Simulation summary

DFT-PBEsol predicts that L21 FeCo₂Ge has a magnetic moment of 5.38 μB per formula unit. r2SCAN+rVV10 predicts that Mg8Al11Sn8As27 in I-4 has a magnetic moment of 0.00 μB per formula unit. DFT-r2SCAN predicts that Be18Al2C9N2 in R3m has a total magnetization of 0.00 μB per formula unit. r2SCAN+rVV10 gives UH₈C₁₄O₆ in No. 12 a magnetic moment of 0.00 μB/formula unit. DFT-r2SCAN gives MnPt₃ in No. 194 a total magnetic moment per formula unit of 4.72 μB. DFT-r2SCAN predicts that Ca₃Ni₂Zn₂P₄ in No. 164 (remark: the magnetic order is undecided) has a total magnetic moment of 0.6 μB per formula unit. DFT-r2SCAN gives Mn₃Fe₁₀Au₃N₁₄ in No. 166 a net magnetic moment per f.u. of 0.00 μ_B. DFT-r2SCAN gives SrSn₂ in No. 164 a total spin moment of 0.00 μB/formula unit. r2SCAN+rVV10 predicts that Cu₄SnO₄ in No. 1 has a magnetic moment per formula unit of 0.00 μB. DFT-r2SCAN predicts that Na3Sb2Te2O12F in Cm has a magnetic moment per formula unit of 0.00 μB. DFT-r2SCAN gives MgP₂ in No. 92 a total magnetic moment per formula unit of 0.00 μB. MS-PBEl gives Co₃Pd in No. 59 (remark: another spin order may be lower) a magnetic moment per formula unit of 5.82 μB. optPBE-vdW predicts that ZnNi5 in Cmmm has a net magnetic moment of 1.80 μB per formula unit. DFT-r2SCAN gives Ta3Mo2 in R-3m a total spin moment of 0.00 μB per formula unit. DFT-r2SCAN gives Gd₃CdN in No. 221 a magnetic moment per formula unit of 0.00 μB. DFT-r2SCAN predicts that Cu₈HfTi₁₅O₄₀ in No. 1 has a total spin moment per formula unit of 0.00 μB. HSE06+D3 gives perovskite RbCoF₃ (remark: in its own antiferromagnetic order) a magnetic moment of 0.00 μB per formula unit. DFT-r2SCAN predicts that Fe₃Co₄ in No. 139 has a total spin moment per formula unit of 15.99 μB. DFT-r2SCAN gives BeThN₂ in No. 14 a net magnetic moment of 0.00 μB per formula unit. DFT-r2SCAN gives Th₂TcN₃ in No. 71 a total spin moment of 0.00 μB per formula unit. DFT-r2SCAN predicts that Fr2Cu3ZrF12 in R-3m has a net magnetic moment per f.u. of 1.00 μ_B. r2SCAN+U+rVV10 gives RbPuTiCl₆ in No. 15 a net moment per formula unit of 7.00 μB. DFT-r2SCAN gives Sc₂Mg in No. 12 a magnetic moment per formula unit of 0.00 μB. HSEsol gives V₂NbCo₃ in No. 123 (remark: doubtful: it relaxed to a cell whose proportions differ from the given one's by over 8%; another spin order may be lower) a net magnetic moment of 5.96 μB per formula unit. DFT-PBEsol predicts that Rh₃Cu₂Ag₂ in No. 107 has a magnetic moment of 0.17 μB per formula unit. DFT-PBEsol predicts that BiInTe2 in R3m has a magnetic moment of 0.00 μB/formula unit. DFT-r2SCAN predicts that Cu₇SnS₈ in No. 216 has a magnetic moment per formula unit of 0.00 μB. r2SCAN+rVV10 predicts that K₆FeSb₅S₁₂ in No. 5 has a total spin moment of 0.00 μB/formula unit. RPBE gives YbAgGe in No. 189 a magnetic moment of 0.00 μB per formula unit. r2SCAN+D4 predicts that 1T-NiTe₂ in No. 164 has a total spin moment of 0.00 μB/formula unit. DFT-r2SCAN predicts that Ra₄Ba₂Hf₅TiO₁₈ in No. 164 has a total magnetization of 0.00 μB per formula unit. BLYP gives HfVO4 in Cmmm (remark: other calculations of this phase find no net moment) a total spin moment of 1.00 μB per formula unit.